{"formula": "ZnMg5Te6", "sg": "P31m", "xc": "hybrid DFT (HSE06)", "remark": "doubtful: it includes the strain energy of another functional's geometry", "ΔE_mix vs. P63mc ZnTe and P63mc MgTe [meV atom⁻¹]": 5.455}